[r²SCAN+U] cubic Cs2MnF6 (Fm-3m, no. 225) (remark: the magnetic order is undecided): magnetic moment per formula unit = 3.00 μB
[DFT (r2SCAN)] orthorhombic Ce2Pd3Si3 (Pmmn, no. 59): magnetic moment per formula unit = 0.00 μB
[DFT (r2SCAN)] orthorhombic Cr4OS3Br4 (Pmm2, no. 25) (remark: another spin order may be lower): magnetic moment per formula unit = 12.0 μB
[DFT (r2SCAN)] orthorhombic MoNiB2 (Pnma, no. 62): magnetic moment per formula unit = 0.00 μB
[LDA (VWN)] MnIr3O8 (R-3m) (remark: another spin order may be lower): magnetic moment per formula unit = 2.44 μB
[DFT (r2SCAN)] TlSbSe2 (C2/m): magnetic moment per formula unit = 0.00 μB
[DFT-PBEsol] cubic Ni3Ag (Pm-3m, no. 221) (remark: another spin order may be lower): magnetic moment per formula unit = 1.49 μB
[DFT (LDA)] Co2NiCu2Al5 (P4mm): magnetic moment per formula unit = 0.07 μB
[DFT (r2SCAN)] trigonal Os5Cu2Zn2H (P-3m1, no. 164): magnetic moment per formula unit = 0.00 μB
[SCAN+rVV10] MnIr3 (P63/mmc) (remark: not the ground state): magnetic moment per formula unit = 2.06 μB
[DFT (r2SCAN)] orthorhombic YMnGe2O7 (Cmme, no. 67): magnetic moment per formula unit = 0.00 μB
[DFT-PBEsol] orthorhombic Sr2Cu2O5 (Pmma, no. 51): magnetic moment per formula unit = 0.00 μB
[r²SCAN+rVV10] orthorhombic K3TeCl (Pnma, no. 62): magnetic moment per formula unit = 0.00 μB
[hybrid DFT (HSE06)] cubic MoO2 (Fm-3m, no. 225): magnetic moment per formula unit = 2.00 μB
[DFT (r2SCAN)] orthorhombic VCr2C2 (Cmcm, no. 63): magnetic moment per formula unit = 0.00 μB
[DFT (r2SCAN)] trigonal Mg2ZnAs2 (P3m1, no. 156): magnetic moment per formula unit = 0.00 μB
[DFT (r2SCAN)] tetragonal RbMn3F12 (I4/m, no. 87) (remark: another spin order may be lower): magnetic moment per formula unit = 10.00 μB
[DFT-PBEsol] W2RuFe3 (Ama2) (remark: another spin order may be lower): magnetic moment per formula unit = 2.20 μB
[r²SCAN+rVV10] monoclinic AcGaO3 (Cm, no. 8): magnetic moment per formula unit = 0.00 μB
[DFT (r2SCAN)] AlB2-type CrB2: magnetic moment per formula unit = 0.00 μB
[optB86b-vdW] β-As2Te3 (R-3m): magnetic moment per formula unit = 0.00 μB
[DFT (r2SCAN)] orthorhombic CuSbF7 (Imma, no. 74): magnetic moment per formula unit = 0.00 μB
[HSEsol] α-SrCN2: magnetic moment per formula unit = 0.00 μB
[DFT (r2SCAN)] tetragonal ScRuSbO6 (P4_2nm, no. 102): magnetic moment per formula unit = 0.00 μB